{"formula": "C3H9In", "sg": "R-3", "xc": "r2SCAN+rVV10", "ab-plane effective electron mass [m_e]": 0.83, "electron effective mass m_e* along the c direction [m_e]": 0.62}
{"formula": "Fr2Na3H5", "sg": "C2/m", "xc": "DFT-r2SCAN", "electron effective mass m_e* along the b direction [m_e]": 0.46, "effective mass m_n* for electrons 10° away from the c axis [m_e]": 0.54, "m_e* at 10° from the (100) plane normal [m_e]": 0.69}
{"formula": "K5InBr6", "sg": "C2/m, monoclinic", "xc": "r2SCAN+rVV10", "conduction-band effective mass at 4° from the a axis [m_e]": 0.68, "electron effective mass m_e* along the b direction [m_e]": 0.71, "electron mass 4° off the ab-plane normal [m_e]": 2.1}
{"formula": "double perovskite Sr2CdTeO6", "xc": "DFT-r2SCAN", "electron effective mass m_e* along the b direction [m_e]": 0.38, "electron mass 7° off the ab-plane normal [m_e]": 0.43, "conduction-band effective mass at 7° from the a axis [m_e]": 0.46}
{"formula": "LiLa2FeO6", "sg": "R-3, rhombohedral", "xc": "r2SCAN+U", "ab-plane effective electron mass [m_e]": 2.9, "electron effective mass m_e* along the c direction [m_e]": 2.0}
{"formula": "PbGa2Br4", "sg": "Cmmm", "xc": "r2SCAN+rVV10", "electron effective mass m_e* along the c direction [m_e]": 0.30, "m_e*[100] [m_e]": 0.33, "electron effective mass m_e* along the b direction [m_e]": 0.62}
{"formula": "BaNiC2", "sg": "Amm2, orthorhombic", "xc": "DFT-r2SCAN", "electron effective mass m_e* along the b direction [m_e]": 1.1, "m_e*[100] [m_e]": 1.2, "electron effective mass m_e* along the c direction [m_e]": 1.4}
{"formula": "Rb2PbRhCl8", "sg": "P-1, triclinic", "xc": "r2SCAN+rVV10", "electron effective mass m_e* along the b direction [m_e]": 1.1}